DFT results

* V4MoSn intermetallic (P4/mmm): DFT-r2SCAN resistivity times mean free path along worst axis 52.0 ×10⁻¹⁶ Ω m²
* monoclinic barium iridate (C2/m), O 1s, reference: IrO2, in space group 136: DFT-r2SCAN binding energy from the Fermi level 529.29 eV, binding energy shift -0.71 eV, initial state part of the shift -0.98 eV, screening part of the shift 0.27 eV
* Ba3NiZn2 intermetallic (Cmcm): DFT-r2SCAN volume 34.8 Å³ per atom
* magnesium mercury zinc oxide Mg2HgZn3O6 (P3m1): SevenNet-l3i5 (machine-learned potential) shear modulus (Hill average) 34.86 GPa, Young's modulus (Hill average) 94.66 GPa, elastic constant C11 167.0 GPa, elastic constant C12 84.79 GPa, elastic constant C13 71.77 GPa, elastic constant C33 210.6 GPa